DFT results

crystal & symmetry & system & method & surface energy σ [J m⁻²] \\
\hline
MgTa4O11 & No. 5 & (001) slab & r²SCAN & 1.73 \\
ZrNb5C5 & No. 12 & (101) slab & GGA-PBEsol & 2.05 \\